DFT results

1. PdTiZr (P4/nmm, No. 129), -0.8% biaxial strain in the (001) plane: PBEsol+DMFT maximum long-time d-shell magnetic moment in the paramagnetic phase 0.141 μ_B, largest equal-time local magnetic moment of any d shell 1.664 μ_B, effective mass enhancement 1.081
2. Fe6GaAl (P4/mmm): r2SCAN meta-GGA lattice parameter a 3.638 angstrom, c 7.300 angstrom, D_calc 7.422 g cm⁻³, ⟨d_NN⟩ 2.572 angstrom
3. PdHf2Si2 (P4/mbm, No. 127): SevenNet-l3i5 (machine-learned potential) E_form -0.88 eV per atom
4. C13H12N4O (P-1, No. 2): HSE06 hybrid DFT calculated electronic band gap 3.60 eV
5. beta-niobium oxynitride, at 300 K: r2SCAN meta-GGA lattice thermal conductivity κ_L 20 W/(m K), isotopically pure lattice thermal conductivity 20 W/(m K), lattice thermal conductivity of a polycrystal with 100 nm grains 12 W/(m K), phononic thermal diffusivity 7.2 mm²/s, isochoric volumetric heat capacity 2.75 MJ/(m³ K), heat-capacity-weighted anharmonic phonon linewidth as a percentage of frequency 1.0
6. Ga4CuLa5 (P4/mmm, No. 123): r2SCAN meta-GGA density of states at the Fermi level 0.77 per eV per atom
7. GaPt2SrGe (P4/nmm, No. 129), neutral platinum vacancy defect (Vac_Pt) (4-fold site), 30-atom cell: GGA-PBEsol DOS within ~0.4 eV of E_F 0.521 states/eV per atom
8. KNOF2 (Pnma, No. 62), holes in the valence band: r²SCAN with spin–orbit coupling (remark: The holes are so heavy that they may hop rather than move in bands, which the calculation assumes) maximum power factor per unit relaxation time (PF/τ) at room temperature 9.8 ×10¹⁰ W/(m K² s), maximum power factor per unit relaxation time (PF/τ) at 600 K 8.7 ×10¹⁰ W/(m K² s), maximum power factor per unit relaxation time (PF/τ) at 900 K 7.6 ×10¹⁰ W/(m K² s)